{"compound": "(101̄0) HP-bismuth(III) oxide surface", "space_group": "#159", "system": "terminated by O over O, from the bulk band edges", "method": "DFT-HSE06", "surface electron affinity [eV]": 3.39}
{"compound": "NbAu₈", "space_group": "#139", "method": "DFT-r2SCAN", "mean Bader basin volume (Nb) [Å³]": 14.1, "mean Bader basin volume (Au) [Å³]": 18.2}